zinc blende MgSe (No. 216), Al substituting for Mg, in the growth regime where the defect forms most readily by r2SCAN+rVV10 with HSE06 band edges (remark: further charges may be stable) → energy of formation for net charge +1 with the electron chemical potential at the VBM -2.15 eV, energy of formation for net charge -1 with the electron chemical potential at the VBM 5.04 eV
beta-K2CO3, O vacancy defect, Wyckoff position 8f (0.17, 0.4, 0.69), at the chemical potential limit most favorable to the defect by r2SCAN with HSE06 band edges (remark: further charges may be stable) → energy of formation for net charge +2 with the electron chemical potential at the VBM -2.21 eV, energy of formation for net charge +1 with the electron chemical potential at the VBM -1.22 eV, energy of formation for net charge 0 with the electron chemical potential at the VBM 1.06 eV
brannerite-type ZnV2O6, Cl substituting for O, most favourable growth environment for this defect, position 4i, (x, y, z) = (0.35, 0, 0.89) by r2SCAN with HSE06 band edges → energy of formation for net charge +1 with the electron chemical potential at the VBM -1.23 eV, energy of formation for net charge 0 with the electron chemical potential at the VBM 1.18 eV
alpha-PbO (No. 129), vanadium substituting for Pb, in the growth regime where the defect forms most readily by r2SCAN+rVV10 with HSE06 band edges (remark: further charges may be stable) → energy of formation for net charge +1 with the electron chemical potential at the VBM 1.14 eV, energy of formation for net charge 0 with the electron chemical potential at the VBM 2.88 eV, energy of formation for net charge -1 with the electron chemical potential at the VBM 5.24 eV
Rb2Li2SiO4 (P-1), O vacancy, site 2i at 0.23 0.21 0.9, in the growth that favours it most by r2SCAN with HSE06 band edges (remark: further charges may be stable) → energy of formation for net charge +2 with the electron chemical potential at the VBM -4.27 eV, energy of formation for net charge +1 with the electron chemical potential at the VBM -1.96 eV, energy of formation for net charge 0 with the electron chemical potential at the VBM 1.02 eV
CuTiPSe5 (No. 2), Cu on the Ti site, most favourable growth environment for this defect, position 2i, (x, y, z) = (0.23, 0.5, 0.5) by r2SCAN+rVV10 with HSE06 band edges (remark: further charges may be stable) → energy of formation for net charge 0 with the electron chemical potential at the VBM 1.33 eV, energy of formation for net charge -1 with the electron chemical potential at the VBM 1.38 eV, energy of formation for net charge -2 with the electron chemical potential at the VBM 2.10 eV, energy of formation for net charge -3 with the electron chemical potential at the VBM 3.29 eV
AgMg2InSe4 (No. 8), Mg on the In site, in the growth regime where the defect forms most readily by r2SCAN+rVV10 with HSE06 band edges (remark: further charges may be stable) → energy of formation for net charge 0 with the electron chemical potential at the VBM 0.44 eV, energy of formation for net charge -1 with the electron chemical potential at the VBM 0.87 eV
YAM (Y4Al2O9), native O interstitial, in the growth regime where the defect forms most readily by r2SCAN with HSE06 band edges → energy of formation for net charge +2 with the electron chemical potential at the VBM 0.53 eV, energy of formation for net charge +1 with the electron chemical potential at the VBM 0.55 eV, energy of formation for net charge 0 with the electron chemical potential at the VBM 1.66 eV, energy of formation for net charge -1 with the electron chemical potential at the VBM 4.46 eV, energy of formation for net charge -2 with the electron chemical potential at the VBM 6.75 eV